First-principles data

K₂Be₅C₃N₈ (Pmm2) (compare: mixture) was studied in GGA-PBEsol, where its Eg (PBEsol) equals 2.03 eV.